Simulation summary

orthorhombic iron disilicide by r²SCAN => mean phonon frequency (Fe) 293 cm-1, mean phonon frequency (Si) 361 cm-1